Compound  Symmetry  Case  Theory  Mean in-plane stress, positive in tension [GPa]
trigonal Pb₅CdSe₃Te₃  P3m1  -4.5% equibiaxial strain in (112̄0)  DFT-PBEsol  -4.403
tetragonal Sb₂InSn  P4/mmm  -1% equibiaxial strain in (001)  r2SCAN+D3(BJ)  -1.657
rhombohedral ordered Si₀.₅Ge₀.₁₂₅Sn₀.₃₇₅  R3m  +2% biaxial strain parallel to (0001), zero out-of-plane strain  DFT-HSE06  2.791